Simulation summary

With r2SCAN meta-GGA, we obtain for CrVO4 (I4_1md) a conventional cell volume (24 atoms) of 233.0 Å³.
With DFT (PBEsol), we obtain for InGa4As5 (R3m) a volume of the unit cell (hexagonal axes, 30 atoms) of 712.3 Å³.
With DFT (PBE), we obtain for LaCo2B2 (I4/mmm) a unit cell volume (Z = 2) of 132.6 Å³ and a volume per atom of 13.26 Å³.
Calculations on LiAg3Te4 (Pnma) with r²SCAN+rVV10 yield a unit-cell volume (Z = 4) of 826.6 Å³ and a volume per atom of 25.83 Å³.
With r2SCAN meta-GGA, we obtain for La3AgO6 (P2/m) a cell volume (10 atoms) of 154.5 Å³ and a volume per atom of 15.45 Å³.
Calculations on CH2Br2 (C2/c) with r²SCAN+D3(BJ)-ATM yield a unit-cell volume (Z = 8) of 733.9 Å³.
With DFT (PBEsol), we obtain for spinel CdAl2O4 a cell volume of 591.3 Å³, a number of formula units Z of 8 and a volume per atom of 10.56 Å³.
Calculations on HfTiNi6 (P-6m2) with HSE06 hybrid DFT yield a cell volume V of 95.85 Å³ and a number of formula units Z of 1.